{"compound": "LaRu12B6", "space_group": "#166", "method": "DFT (PBEsol)", "unit cell volume (hexagonal axes) [Å³]": 701.0, "number of atoms in the cell": 57, "volume per atom [Å³]": 12.30}